Calculated properties

MgTi2Ir3 [P4/mmm] was studied in HSE06 hybrid DFT, where its unit-cell volume (Z = 1) equals 89.53 Å³. Within DFT (PBE), Ga2AlSb3 [P3m1] is found to have a volume of the conventional unit cell (6 atoms) of 180.7 Å³. Rb₂TiWN₄ [I-4, No. 82] was studied in HSE06 hybrid DFT, where its unit cell volume (16 atoms) equals 298.4 Å³. Within r2SCAN meta-GGA, Lu2MgZrN4 [I4/mmm] is found to have a unit cell volume (16 atoms) of 199.0 Å³ and a volume per atom of 12.44 Å³. Within GAM, HfTiTa₂Ge₂ [I4mm, No. 107] is found to have a volume of the conventional unit cell of 212.0 Å³ and a number of formula units Z of 2. In₂Sb₄Te₉ [Cm, No. 8] was studied in MACE-MPA-0+D3(BJ) (machine-learned potential), where its unit cell volume equals 930.8 Å³ and its number of atoms in the cell equals 30. Within r2SCAN meta-GGA, Zr₃BeB₅ [P-62m, No. 189] is found to have a volume of the unit cell (9 atoms) of 96.48 Å³ and a volume per atom of 10.72 Å³. Within DFT-LDA, ZrS [P4/nmm] is found to have a conventional cell volume of 67.42 Å³ and a number of atoms in the cell of 4.